| compound | space group | system | functional | remark | result |
|---|---|---|---|---|---|
| CaCuAuSi₂ | I4̄m2, #119 | - | r2SCAN meta-GGA | - | colour CIELAB (L*) 68; colour CIELAB (a*) 1; colour CIELAB (b*) -5; colour CIELAB (C*) 5 |
| crystalline NbC/amorphous HfO₂ gate stack, interfacial oxygen 7 nm⁻² | - | - | r2SCAN meta-GGA | a learned potential made the glass | work function of the parted electrode 5.476 eV |
| SrYNi10 | Pmmm | - | r2SCAN meta-GGA | - | electrons per atom (filled shells, Y 4d) 2.3; band centre from the Fermi level (filled shells, Y 4d) -2.84 eV; electrons per atom (filled shells, Ni 3d) 8.9; band centre from the Fermi level (filled shells, Ni 3d) -1.89 eV |
| InB₂P₂Sb | P3m1, #156 | - | r2SCAN meta-GGA | - | volume 18.3 Å³/atom |
| NaNdTiO₄ | P4/nmm, #129 | magnesium at the neodymium position | r2SCAN with HSE06 band edges | further charges may be stable; The perfect crystal gains by a distortion that a defect or a carrier set off in another calculation, so it is probably unstable at 0 K, and these numbers are for the undistorted form | zero phonon line (electron capture at charge 0) 2.99 eV; relaxation energy (electron capture at charge 0) 1.19 eV; mean phonon energy (electron capture at charge 0) 45 meV; classical barrier to nonradiative capture (electron capture at charge 0) 0.68 eV; emission peak if radiative (electron capture at charge 0) 1.80 eV; emission width at 300 K (electron capture at charge 0) 0.65 eV |
| Mo₃Co | Pm3̄n, #223 | - | HSE12s | - | density of states within about 0.4 eV of the Fermi level 0.527 states/eV per atom; spin polarisation near the Fermi level 5.26 %; largest spin moment on one atom 2.625 μB |
| HfCoNiSi₃ | R3m, #160 | - | r2SCAN+rVV10 | - | density of states within about 0.2 eV of the Fermi level 0.313 states/eV per atom |
| Hf6NbAl5 | Cmmm | - | r2SCAN meta-GGA | - | mean Bader charge (Hf) 0.65 e; mean Bader charge (Nb) -0.51 e; mean Bader charge (Al) -0.67 e |